| Formula | Symmetry | Method | Result |
|---|---|---|---|
| orthorhombic GeF₂ (101) with a face-centered cubic Ag (111) overlayer | - | r²SCAN+rVV10 | shortest film–substrate distance 2.62 Å; interface dipole potential step ΔV 0.27 eV |
| Sc3AlN | Pm-3m | r²SCAN | ε′(633 nm) 12; optical dielectric constant (imaginary part, 633 nm) 26 |
| trigonal Mg₃Pt₂ | #164 | r²SCAN | 5d orbital population per Pt atom (occupied states) 9.5; occupied Pt 5d band centre relative to EF -3.20 eV |
| La4CSb2 | I4/mmm | r²SCAN+rVV10 | bare plasma frequency ωpl 2.89 eV; RMS Fermi velocity 3.51 ×10⁵ m/s; interconnect figure of merit ρλ 21.8 ×10⁻¹⁶ Ω m²; minimum unscreened plasma frequency 2.77 eV; maximum plasma energy ħω_p 2.94 eV; resistivity scaling figure of merit ρλ for the best axis 20.8 ×10⁻¹⁶ Ω m² |